Calculations on amorphous ZnGaInOx (Zn:Ga:In = 69:22:9) with r2SCAN+rVV10 (remark: a learned potential made the glass) yield a S_vib at room temperature of 2.75 k_B per atom and an energy of zero-point motion of 60.7 meV atom⁻¹. Calculations on vasilite (Pd16S7) with r2SCAN meta-GGA yield a Cp at room temperature of 554 J/(mol K), a specific heat c at room temperature of 0.288 kJ/(kg K) and a molar electronic heat capacity C_e of 9 J/(mol K). Calculations on Ta4Mo3Ir in Pmmm with r2SCAN meta-GGA yield a ΔE_hull of 16 meV atom⁻¹, a cohesive energy of 7.34 eV/atom, a DOS at E_F of 0.58 per eV per atom, a bare electronic specific heat coefficient γ of 10.96 mJ/(mol K²), a density of 15.17 g/cm^3 and a SOC-corrected formation energy of -0.373 eV/atom. Calculations on Ag1 C1 Sc3 in No. 74 with r2SCAN meta-GGA yield a ΔE_hull of 0.0 meV atom⁻¹, a cohesive energy of 4.99 eV/atom, a DOS at E_F of 0.96 per eV per atom, a bare electronic specific heat coefficient γ of 11.35 mJ/(mol K²) and a density of 4.64 g/cm^3. With r2SCAN meta-GGA, we obtain for Ag1 Al6 Zn1 in No. 38 a ΔE_hull of 58 meV atom⁻¹, a cohesive energy of 3.19 eV/atom, a DOS at E_F of 0.36 per eV per atom, a bare electronic specific heat coefficient γ of 6.80 mJ/(mol K²) and a density of 4.34 g/cm^3. Calculations on Co2As in I4/mmm with PBEsol+DMFT yield a γ_el of 6.213 mJ/(mol K²). With r2SCAN meta-GGA, we obtain for amorphous Cu0.44Zr0.29Ni0.16B0.11 (remark: a learned potential made the glass) an electronic density of states at the Fermi energy of 0.57 per eV per atom and a bare band specific-heat coefficient γ_b of 1.7 ×10⁻⁴ k_B/K per atom. Calculations on Ag4 Ba2 Ga3 Zn1 in No. 115 with r2SCAN meta-GGA yield a ΔE_hull of 59 meV atom⁻¹, a cohesive energy of 2.83 eV/atom, a DOS at E_F of 0.68 per eV per atom, a bare electronic specific heat coefficient γ of 16.1 mJ/(mol K²) and a density of 6.96 g/cm^3. With r2SCAN+rVV10, we obtain for Ag1 B1 Hg2 Se4 in No. 82 a constant-volume heat capacity at 50 K of 85.6 J/(mol K), a constant-volume heat capacity at 100 K of 135.2 J/(mol K), a constant-volume heat capacity at 200 K of 170.4 J/(mol K), a constant-volume heat capacity at 298 K of 184.0 J/(mol K), a constant-volume heat capacity at 600 K of 195.2 J/(mol K) and a constant-volume heat capacity at 1000 K of 197.6 J/(mol K). With PET-OMAD-S (machine-learned potential), we obtain for Al4 As3 P1 in No. 6 a lowest optical-branch frequency at the BZ center (negative for an imaginary mode) of 62.74 cm-1, an average linear thermal expansion coefficient at room temperature of 3.901 ppm/K, a macroscopic Grüneisen parameter at room temperature of 0.511, a heat capacity C_p at room temperature of 174.88 J/(mol K) and an entropy (298.15 K) of 210.80 J/(mol K). Calculations on W2Pd3Pt in Pmm2 with r2SCAN meta-GGA yield a ΔE_hull of 21 meV atom⁻¹, a cohesive energy of 5.78 eV/atom, a DOS at E_F of 0.54 per eV per atom, a bare electronic specific heat coefficient γ of 7.62 mJ/(mol K²), a density of 16.37 g/cm^3 and a SOC-corrected formation energy of -0.115 eV/atom. With r2SCAN+rVV10, we obtain for Cd1 Hg1 Mg2 Se4 in No. 121 a vibrational contribution to the entropy at 50 K of 60.8 J/(mol K), a vibrational contribution to the entropy at 100 K of 133.6 J/(mol K), a vibrational contribution to the entropy at 200 K of 242.4 J/(mol K), a vibrational contribution to the entropy at 298 K of 315.2 J/(mol K), a vibrational contribution to the entropy at 600 K of 450.4 J/(mol K) and a vibrational contribution to the entropy at 1000 K of 551.2 J/(mol K). With r2SCAN meta-GGA, we obtain for HfZr4N5 in I4/m a ΔE_hull of 30 meV atom⁻¹, a cohesive energy of 7.24 eV/atom, a DOS at E_F of 0.32 per eV per atom, a bare electronic specific heat coefficient γ of 7.5 mJ/(mol K²), a density of 8.51 g/cm^3 and a SOC-corrected formation energy of -1.928 eV/atom. Calculations on As1 Cr3 in No. 223 with PBEsol+DMFT yield a γ_el of 9.900 mJ/(mol K²). With r2SCAN+rVV10, we obtain for Hg2 I1 O1 in No. 15 a constant-volume heat capacity at 50 K of 55.2 J/(mol K), a constant-volume heat capacity at 100 K of 71.6 J/(mol K), a constant-volume heat capacity at 200 K of 86.0 J/(mol K), a constant-volume heat capacity at 298 K of 92.0 J/(mol K), a constant-volume heat capacity at 600 K of 97.6 J/(mol K) and a constant-volume heat capacity at 1000 K of 98.8 J/(mol K). With r2SCAN meta-GGA, we obtain for CoSi4 in I4/mmm a ΔE_hull of 130 meV atom⁻¹, a cohesive energy of 4.79 eV/atom, a DOS at E_F of 0.22 per eV per atom, a bare electronic specific heat coefficient γ of 2.55 mJ/(mol K²) and a density of 4.08 g/cm^3.